[DFT (r2SCAN)] intermetallic CePtGa in Pnma: E_f = -1.1 eV per atom
[DFT (r2SCAN)] strontium nickel tin germanide (Sr2Ni4Sn3Ge) in P-4m2: bare conduction-electron plasma energy Ep = 4.45 eV, smallest principal Drude plasma energy ħω_p = 3.02 eV, lowest plasmon energy ħω_pl = 12.88 eV, plasmonic FOM (−Re ε/Im ε) at 633 nm = 0.66, solar absorptance αs (opaque) = 38 %, T_vis of a 10 nm film = 44 %
[DFT (r2SCAN)] barium magnesium silver germanide (BaMgAgGe2) in I-4m2: main component Vzz of the EFG tensor at Ba = 4.78 ×10²¹ V/m², η of the EFG at Ba = 0.00, magnitude of the Ba quadrupole coupling constant = 27.3 MHz, highest pure quadrupole resonance frequency of barium = 13.6 MHz, main component Vzz of the EFG tensor at Mg = -0.68 ×10²¹ V/m², η of the EFG at Mg = 0.00
[DFT (PBEsol)] potassium gallium telluride (KGaTe2) in I-42d: E_f = -0.6 eV per atom
[DFT (r2SCAN)] rubidium strontium ruthenium oxide (Rb3Sr2RuO6) in C2/m: Ru–O nearest-neighbor distance = 2.01 Å, Sr–O nearest-neighbor distance = 2.51 Å, Rb–O nearest-neighbor distance = 2.77 Å
[hybrid DFT (HSE06)] cubic Dy2O3, iron in an interstitial position (Fe_i): emission linewidth at 300 K for hole capture by the +1 charge state = 0.65 eV
[HSE06 + SOC] Ca2BiIrO8 in Cmmm (remark: The electrons are so heavy that they may hop rather than move in bands, which the calculation assumes): intrinsic S at 600 K = 734 μV K⁻¹, intrinsic S at 900 K = 571 μV K⁻¹
[DFT (r2SCAN)] CoAs2 in Pnnm (remark: metallic, and in good metals electrons carry most of the heat): B/G = 1.39, speed of sound (longitudinal) = 6.04 km s⁻¹, transverse sound velocity = 3.66 km s⁻¹, vm = 4.04 km s⁻¹, Debye temperature = 484 K, κph,min = 1.2 W/(m·K)